Calculated properties

* Rb<sub>2</sub>KBi<sub>3</sub>O<sub>9</sub> (P4/mmm): r2SCAN unit-cell volume 225.8 Å³, number of formula units Z 1, volume per atom 15.05 Å³
* Sr<sub>4</sub>MgRh<sub>3</sub>O<sub>12</sub> (Im-3m): r2SCAN cell volume 488.4 Å³, number of formula units Z 2, volume per atom 12.21 Å³
* K<sub>2</sub>PdC<sub>2</sub> (P-3m1): r2SCAN cell volume V 119.1 Å³, number of atoms in the cell 5, volume per atom 23.82 Å³
* In2GeO2 (C2/m): r2SCAN unit cell volume 3082 Å³, number of formula units Z 32